Simulation summary

## La2MnScSe6 (P21/c)
r2SCAN+rVV10 results
4p-projected electron count per Se site in the occupied bands: 4.7
barycentre of the filled part of the Se 4p band referenced to the Fermi energy: -2.38 eV

## tetragonal Rh4PdBe5 (P4/mmm)
r²SCAN results
4d-projected electron count per Rh site in the occupied bands: 8.3
barycentre of the filled part of the Rh 4d band referenced to the Fermi energy: -2.53 eV
4d-projected electron count per Pd site in the occupied bands: 9.2
barycentre of the filled part of the Pd 4d band referenced to the Fermi energy: -3.44 eV

## monoclinic Sc5SnTe5 (C2/m)
r2SCAN+rVV10 results
5s-projected electron count per Te site in the occupied bands: 1.7
barycentre of the filled part of the Te 5s band referenced to the Fermi energy: -12.02 eV
5p-projected electron count per Te site in the occupied bands: 4.7
barycentre of the filled part of the Te 5p band referenced to the Fermi energy: -3.64 eV

## monoclinic AgBi2SnSe4 (P2/m)
r2SCAN+rVV10 results
4d-projected electron count per Ag site in the occupied bands: 9.9
barycentre of the filled part of the Ag 4d band referenced to the Fermi energy: -4.53 eV
6s-projected electron count per Bi site in the occupied bands: 2.0
barycentre of the filled part of the Bi 6s band referenced to the Fermi energy: -11.51 eV
6p-projected electron count per Bi site in the occupied bands: 2.5
5s-projected electron count per Sn site in the occupied bands: 1.8

## monoclinic Rb2Si2S5 (C2/c)
r2SCAN+rVV10 results
4p-projected electron count per Rb site in the occupied bands: 6.0
barycentre of the filled part of the Rb 4p band referenced to the valence band edge Ev: -9.77 eV
3p-projected electron count per Si site in the occupied bands: 2.2
3p-projected electron count per S site in the occupied bands: 4.8
barycentre of the filled part of the S 3p band referenced to the valence band edge Ev: -1.98 eV

## orthorhombic Sc2PdCuAl4 (Amm2)
r²SCAN results
3d-projected electron count per Sc site in the occupied bands: 1.9
barycentre of the filled part of the Sc 3d band referenced to the Fermi energy: -1.94 eV
4d-projected electron count per Pd site in the occupied bands: 9.3
barycentre of the filled part of the Pd 4d band referenced to the Fermi energy: -4.37 eV
3d-projected electron count per Cu site in the occupied bands: 9.7
barycentre of the filled part of the Cu 3d band referenced to the Fermi energy: -3.98 eV

## Ce2CmN3 (Immm)
r²SCAN results
Cm 5f PDOS per atom integrated over occupied states: 7.1
band center ε_5f − EF of occupied Cm states: -2.90 eV
2p-projected electron count per N site in the occupied bands: 3.9
barycentre of the filled part of the N 2p band referenced to the Fermi energy: -2.88 eV

## C12H26O2 (P21/c)
r2SCAN+rVV10 results
2p-projected electron count per C site in the occupied bands: 3.1
barycentre of the filled part of the C 2p band referenced to the valence band edge Ev: -3.78 eV
1s-projected electron count per H site in the occupied bands: 0.7
barycentre of the filled part of the H 1s band referenced to the valence band edge Ev: -4.17 eV
2p-projected electron count per O site in the occupied bands: 4.8
barycentre of the filled part of the O 2p band referenced to the valence band edge Ev: -3.16 eV

## MnRuSn4 (I4/mcm)
r²SCAN results
3d-projected electron count per Mn site in the occupied bands: 5.5
barycentre of the filled part of the Mn 3d band referenced to the Fermi energy: -3.58 eV
4d-projected electron count per Ru site in the occupied bands: 7.6
barycentre of the filled part of the Ru 4d band referenced to the Fermi energy: -2.80 eV
5s-projected electron count per Sn site in the occupied bands: 1.5
barycentre of the filled part of the Sn 5s band referenced to the Fermi energy: -7.73 eV

## ZrTi4In (Cmmm)
r²SCAN results
5p-projected electron count per In site in the occupied bands: 2.7
barycentre of the filled part of the In 5p band referenced to the Fermi energy: -2.38 eV

## orthorhombic Y2Pt3In5 (Cmc2_1)
r²SCAN results
4d-projected electron count per Y site in the occupied bands: 2.0
barycentre of the filled part of the Y 4d band referenced to the Fermi energy: -2.54 eV
5d-projected electron count per Pt site in the occupied bands: 9.0
barycentre of the filled part of the Pt 5d band referenced to the Fermi energy: -3.43 eV
5s-projected electron count per In site in the occupied bands: 1.1
barycentre of the filled part of the In 5s band referenced to the Fermi energy: -5.98 eV

## tetragonal BaSr2Cu2 (P4/mbm)
r²SCAN results
5p-projected electron count per Ba site in the occupied bands: 6.0
barycentre of the filled part of the Ba 5p band referenced to the Fermi energy: -14.33 eV
3d-projected electron count per Cu site in the occupied bands: 9.9
barycentre of the filled part of the Cu 3d band referenced to the Fermi energy: -2.83 eV

## Tl3Mg2VF9 (P-3m1)
r2SCAN+U results
6s-projected electron count per Tl site in the occupied bands: 1.9
barycentre of the filled part of the Tl 6s band referenced to the valence band edge Ev: -4.43 eV
6p-projected electron count per Tl site in the occupied bands: 0.5
barycentre of the filled part of the Tl 6p band referenced to the valence band edge Ev: -6.07 eV
3d-projected electron count per V site in the occupied bands: 3.4
barycentre of the filled part of the V 3d band referenced to the valence band edge Ev: -0.66 eV

## trigonal Cu2FeIrO4 (P-3m1)
r2SCAN+U results
3d-projected electron count per Cu site in the occupied bands: 9.6
barycentre of the filled part of the Cu 3d band referenced to the valence band edge Ev: -1.98 eV
3d-projected electron count per Fe site in the occupied bands: 5.7
barycentre of the filled part of the Fe 3d band referenced to the valence band edge Ev: -7.44 eV
5d-projected electron count per Ir site in the occupied bands: 7.2
barycentre of the filled part of the Ir 5d band referenced to the valence band edge Ev: -2.33 eV

## orthorhombic C5H5AuClOP (Fdd2)
r2SCAN+rVV10 results
3p-projected electron count per P site in the occupied bands: 3.0
barycentre of the filled part of the P 3p band referenced to the valence band edge Ev: -3.51 eV
2p-projected electron count per O site in the occupied bands: 4.6
barycentre of the filled part of the O 2p band referenced to the valence band edge Ev: -5.12 eV
3p-projected electron count per Cl site in the occupied bands: 5.5
barycentre of the filled part of the Cl 3p band referenced to the valence band edge Ev: -2.26 eV

## RbNa2SbS4 (I-42m)
r2SCAN+rVV10 results
4p-projected electron count per Rb site in the occupied bands: 6.0
barycentre of the filled part of the Rb 4p band referenced to the valence band edge Ev: -9.46 eV
5s-projected electron count per Sb site in the occupied bands: 1.3
barycentre of the filled part of the Sb 5s band referenced to the valence band edge Ev: -10.09 eV
5p-projected electron count per Sb site in the occupied bands: 2.5
3p-projected electron count per S site in the occupied bands: 4.9

## C8H11BF4N6O2 (P-1)
r2SCAN+rVV10 results
2p-projected electron count per C site in the occupied bands: 2.3
barycentre of the filled part of the C 2p band referenced to the valence band edge Ev: -5.66 eV
1s-projected electron count per H site in the occupied bands: 0.5
barycentre of the filled part of the H 1s band referenced to the valence band edge Ev: -7.02 eV
2p-projected electron count per B site in the occupied bands: 0.8
barycentre of the filled part of the B 2p band referenced to the valence band edge Ev: -6.54 eV

## monoclinic Rb3PaNp2Te6 (C2/m)
r2SCAN+rVV10 results
5f-projected electron count per Np site in the occupied bands: 4.2
barycentre of the filled part of the Np 5f band referenced to the Fermi energy: -1.63 eV
5s-projected electron count per Te site in the occupied bands: 1.7
barycentre of the filled part of the Te 5s band referenced to the Fermi energy: -11.59 eV
5p-projected electron count per Te site in the occupied bands: 4.7
barycentre of the filled part of the Te 5p band referenced to the Fermi energy: -3.26 eV

## La4RhSn (P21/m)
r²SCAN results
5s-projected electron count per Sn site in the occupied bands: 1.4
barycentre of the filled part of the Sn 5s band referenced to the Fermi energy: -7.01 eV
5p-projected electron count per Sn site in the occupied bands: 3.0
barycentre of the filled part of the Sn 5p band referenced to the Fermi energy: -1.64 eV

## Rb2ThBr2Cl4 (I4/mmm)
r2SCAN+rVV10 results
4p-projected electron count per Rb site in the occupied bands: 6.0
barycentre of the filled part of the Rb 4p band referenced to the valence band edge Ev: -9.09 eV
6d-projected electron count per Th site in the occupied bands: 2.2
5f-projected electron count per Th site in the occupied bands: 0.7
barycentre of the filled part of the Th 5f band referenced to the valence band edge Ev: -0.82 eV
4p-projected electron count per Br site in the occupied bands: 5.5

## C20H16Cd2N10O16 (P-1)
r2SCAN+rVV10 results
4d-projected electron count per Cd site in the occupied bands: 10
barycentre of the filled part of the Cd 4d band referenced to the valence band edge Ev: -6.44 eV
2p-projected electron count per C site in the occupied bands: 2.5
barycentre of the filled part of the C 2p band referenced to the valence band edge Ev: -5.37 eV
2p-projected electron count per O site in the occupied bands: 4.6
barycentre of the filled part of the O 2p band referenced to the valence band edge Ev: -3.63 eV

## CsPHS3 (Cm)
r2SCAN+rVV10 results
5p-projected electron count per Cs site in the occupied bands: 6.0
barycentre of the filled part of the Cs 5p band referenced to the valence band edge Ev: -7.44 eV
3p-projected electron count per P site in the occupied bands: 2.9
1s-projected electron count per H site in the occupied bands: 0.6
barycentre of the filled part of the H 1s band referenced to the valence band edge Ev: -6.01 eV
3p-projected electron count per S site in the occupied bands: 4.7

## trigonal YInMo2O8 (P-3m1)
r2SCAN+U results
4d-projected electron count per Y site in the occupied bands: 1.1
barycentre of the filled part of the Y 4d band referenced to the valence band edge Ev: -3.63 eV
5s-projected electron count per In site in the occupied bands: 1.9
barycentre of the filled part of the In 5s band referenced to the valence band edge Ev: -0.94 eV
5p-projected electron count per In site in the occupied bands: 0.4
barycentre of the filled part of the In 5p band referenced to the valence band edge Ev: -3.32 eV

## tetragonal Rh5Zn2GeB2 (P4/mbm)
r²SCAN results
4p-projected electron count per Ge site in the occupied bands: 2.8
barycentre of the filled part of the Ge 4p band referenced to the Fermi energy: -4.80 eV
2p-projected electron count per B site in the occupied bands: 2.4
barycentre of the filled part of the B 2p band referenced to the Fermi energy: -5.10 eV